{"formula": "K2C2O4·H2O", "sg": "C2/c", "xc": "derived from HSE06, and from the study of self-trapping (r²SCAN+rVV10, with the carrier's self-interaction removed), with any spin-orbit correction", "calculated band gap (including any spin-orbit correction) minus the self-trapped hole level depth [eV]": 2.08}